r2SCAN with HSE06 band edges gives a sulfur antisite on the zinc site (SZn) in S1 Se3 Zn4 (space group P-43m) (at the defect's most favorable μ limit) a formation energy for E_F in the middle of the band gap of 2.39 eV.
r2SCAN with HSE06 band edges predicts that Li vacancy in LiCuO (space group I4/mmm) (in the growth that favours it most) has a formation energy for E_F in the middle of the band gap of 0.47 eV.
r2SCAN with HSE06 band edges predicts that an oxygen interstitial (O(i)) in O10 Si3 Sr1 Y2 (space group P-1) (at the defect's most favorable μ limit) (remark: further charges may be stable) has a formation energy for E_F in the middle of the band gap of 1.73 eV.
r2SCAN with HSE06 band edges predicts that the calcium vacancy (VCa) in B2 Ca3 N4 (space group Pnnm) (2a site at x = 0, y = 0, z = 0, growth conditions giving the lowest defect formation energy) (remark: further charges may be stable) has a formation energy for E_F in the middle of the band gap of 2.58 eV.
r2SCAN with HSE06 band edges predicts that Zn on Si's site in Cu2ZnSiSe4 (space group Pmn21) (in the growth that favours it most) (remark: further charges may be stable) has a formation energy for E_F in the middle of the band gap of 0.90 eV.
r2SCAN+rVV10 with HSE06 band edges predicts that an aluminum antisite on the cadmium site (AlCd) in Al1 Cd1 Sb1 Te1 (space group R3m) (at the defect's most favorable μ limit) has a formation energy for E_F in the middle of the band gap of 0.21 eV.
r2SCAN with HSE06 band edges predicts that As vacancy in BeSnAsP (space group I212121) (in the growth that favours it most) has a formation energy for E_F in the middle of the band gap of 1.42 eV.
r2SCAN with HSE06 band edges gives a chlorine atom occupying an oxygen lattice site (ClO) in La4 O8 Si1 (space group Pnma) (Wyckoff position 8d at (0.0, 0.51, 0.26), chemical potential limit that minimizes the defect formation energy) a formation energy for E_F in the middle of the band gap of 1.03 eV.
r2SCAN with HSE06 band edges gives a sulfur antisite on the cadmium site (SCd) in cadmium zinc sulfide CdZn3S4 (space group P-43m) (at the defect's most favorable μ limit) a formation energy for E_F in the middle of the band gap of 2.27 eV.
r2SCAN with HSE06 band edges gives Sn vacancy in MgBeSn2P4 (space group I-4) (site 2d at 0 0.5 0.75, in the growth that favours it most) (remark: further charges may be stable) a formation energy for E_F in the middle of the band gap of 1.91 eV.
r2SCAN with HSE06 band edges predicts that K on Ba's site in Ba2Hf3O8 (space group C2/m) (in the growth that favours it most) has a formation energy for E_F in the middle of the band gap of -0.65 eV.
r2SCAN with HSE06 band edges predicts that a dysprosium atom occupying a cadmium lattice site (DyCd) in Cd1 Mg1 P4 Si2 (space group I-4) (at the defect's most favorable μ limit) has a formation energy for E_F in the middle of the band gap of 1.41 eV.
r2SCAN+rVV10 with HSE06 band edges predicts that Pr on Ba's site in Ba2MgAs2 (space group Cmc21) (site 4a at 0 0.04 0, in the growth that favours it most) has a formation energy for E_F in the middle of the band gap of -0.07 eV.
r2SCAN+rVV10 with HSE06 band edges gives a terbium atom occupying a tellurium lattice site (TbTe) in O7 S1 Te2 (space group Pmn21) (at the defect's most favorable μ limit) a formation energy for E_F in the middle of the band gap of 0.57 eV.
r2SCAN with HSE06 band edges predicts that Se on In's site in Cu2InBSe4 (space group I-4) (in the growth that favours it most) has a formation energy for E_F in the middle of the band gap of 1.43 eV.
r2SCAN with HSE06 band edges gives a chlorine atom occupying an oxygen lattice site (ClO) in tin(IV) selenite (space group P21/c) (Wyckoff site 4e at 0.08, 0.06, 0.74, growth conditions giving the lowest defect formation energy) a formation energy for E_F in the middle of the band gap of 1.83 eV.
r2SCAN+rVV10 with HSE06 band edges predicts that a sulfur atom occupying a phosphorus lattice site (SP) in potassium gold phosphide K2AuP (space group Cmcm) (at the defect's most favorable μ limit) has a formation energy for E_F in the middle of the band gap of 0.84 eV.
r2SCAN with HSE06 band edges predicts that a chromium atom occupying a tin lattice site (CrSn) in lanthanum gallium tin oxide La3Ga5SnO14 (space group P321) (at the defect's most favorable μ limit) (remark: By its imaginary polar vibration the perfect crystal would distort at 0 K, and these numbers are for the undistorted form) has a formation energy for E_F in the middle of the band gap of 0.30 eV.
r2SCAN with HSE06 band edges gives O on As's site in SrZn2As2 (space group P-3m1) (in the growth that favours it most) a formation energy for E_F in the middle of the band gap of 1.65 eV.
r2SCAN+rVV10 with HSE06 band edges predicts that the selenium vacancy (VSe) in Ag2 Cd1 Ge1 Se2 Te2 (space group Fmm2) (at the defect's most favorable μ limit) (remark: further charges may be stable) has a formation energy for E_F in the middle of the band gap of 1.51 eV.
r2SCAN+rVV10 with HSE06 band edges predicts that a nickel atom occupying a magnesium lattice site (NiMg) in magnesium cadmium zinc selenide MgCd2ZnSe4 (space group I-4) (at the defect's most favorable μ limit) has a formation energy for E_F in the middle of the band gap of 0.54 eV.
r2SCAN with HSE06 band edges predicts that a nitrogen atom occupying an oxygen lattice site (NO) in calcium magnesium tungstate (space group P21/c) (Wyckoff site 4e at 0.26, 0.72, 0.45, growth conditions giving the lowest defect formation energy) (remark: further charges may be stable) has a formation energy for E_F in the middle of the band gap of 2.11 eV.
r2SCAN+rVV10 with HSE06 band edges predicts that the silver vacancy (VAg) in Ag2 Cd1 S1 Se3 Sn1 (space group Cm) (at the defect's most favorable μ limit) has a formation energy for E_F in the middle of the band gap of 0.45 eV.
r2SCAN with HSE06 band edges predicts that a neodymium atom occupying a calcium lattice site (NdCa) in B1 Ca1 N3 Sr2 (space group P4/mmm) (at the defect's most favorable μ limit) has a formation energy for E_F in the middle of the band gap of -0.08 eV.
r2SCAN with HSE06 band edges predicts that O vacancy in MgS2O7 (space group P-1) (site 2i at 0.22 0.52 0.86, in the growth that favours it most) (remark: From another starting structure this defect rearranged the whole cell, so a lower form exists, its energies are upper limits, and its levels may be wrong) has a formation energy for E_F in the middle of the band gap of 1.03 eV.
r2SCAN+rVV10 with HSE06 band edges gives the rubidium vacancy (VRb) in rubidium disulfide (space group P-62m) (at (0.64, 0, 0.5), Wyckoff 3g, synthesis conditions most conducive to this defect) (remark: further charges may be stable) a formation energy for E_F in the middle of the band gap of 0.68 eV.
r2SCAN+rVV10 with HSE06 band edges predicts that a phosphorus antisite on the sulfur site (PS) in Cd1 In1 P1 S1 (space group R3m) (at the defect's most favorable μ limit) has a formation energy for E_F in the middle of the band gap of 0.57 eV.
r2SCAN with HSE06 band edges gives N on S's site in BaLa2ZnS5 (space group I4/mcm) (site 16l at 0.15 0.65 0.36, in the growth that favours it most) a formation energy for E_F in the middle of the band gap of 1.81 eV.
r2SCAN+rVV10 with HSE06 band edges gives a thallium atom occupying a lead lattice site (TlPb) in clausthalite (lead(II) selenide) (at the defect's most favorable μ limit) a formation energy for E_F in the middle of the band gap of -0.18 eV.
r2SCAN with HSE06 band edges gives Al on Be's site in Cu2BeSnS4 (space group I-42m) (in the growth that favours it most) (remark: further charges may be stable) a formation energy for E_F in the middle of the band gap of 0.34 eV.
r2SCAN with HSE06 band edges predicts that a mercury interstitial (Hg(i)) in mercury zinc sulfide HgZnS2 (space group Pmn21) (at the defect's most favorable μ limit) (remark: further charges may be stable) has a formation energy for E_F in the middle of the band gap of 1.44 eV.
r2SCAN with HSE06 band edges gives the oxygen vacancy (VO) in barytocalcite barium calcium carbonate (4f position, fractional coordinates 0.35, 0.54, 0.11, optimal growth conditions for forming this defect) a formation energy for E_F in the middle of the band gap of 2.03 eV.